When BaPbF6 (space group R-3) is calculated with PET-MAD-S 1.6 (machine-learned potential), the cell volume (hexagonal axes) is 361.9 Å³, the number of atoms in the cell is 24 and the volume per atom is 15.08 Å³.
When AsIn3Sb2 (space group Imm2) is calculated with DFT-r2SCAN, the conventional cell volume (12 atoms) is 394.5 Å³.
We ran r2SCAN+SOC on Ba2Cd3AgGe4 (space group C222) and found that its cell volume V (20 atoms) is 489.5 Å³.
When NSi2 (space group P42/mnm) is calculated with PET-OMat-S (machine-learned potential), the unit cell volume is 125.6 Å³ and the number of formula units Z is 2.
We ran r2SCAN+rVV10 on CN2ReTh (space group P4/mmm) and found that its conventional cell volume (5 atoms) is 61.70 Å³.
When Cs2F6LaRb (space group Fm-3m) is calculated with DFT-PBEsol, the cell volume is 967.4 Å³, the number of formula units Z is 4 and the volume per atom is 24.18 Å³.
We ran r2SCAN+D3(BJ) on GeSSe (space group P3m1) and found that its unit cell volume (Z = 1) is 63.63 Å³.
We ran MACE-MPA-0 (machine-learned potential) on CdSSeZn (space group P63mc) and found that its volume of the unit cell is 200.1 Å³, its number of formula units Z is 2 and its volume per atom is 25.01 Å³.